Computed values

* orthorhombic Ni$_{3}$Cs$_{4}$F$_{10}$ (space group Cmce, No. 64): r2SCAN+U 5p-projected electron count per Cs site in the occupied bands 6.0, DOS-weighted average of E − E$_{VBM}$ over occupied Cs 5p states -5.65 eV, 3d-projected electron count per Ni site in the occupied bands 8.2, DOS-weighted average of E − E$_{VBM}$ over occupied Ni 3d states -1.69 eV, 2p-projected electron count per F site in the occupied bands 5.8, DOS-weighted average of E − E$_{VBM}$ over occupied F 2p states -2.40 eV
* tetragonal AlAgPd$_{4}$ (space group P4/mmm, No. 123): r2SCAN volume per atom 15 Å3/atom